HSE predicts that dipotassium disilicate [P6$_{3}$, no. 173] has a calculated band gap of 6.1 eV.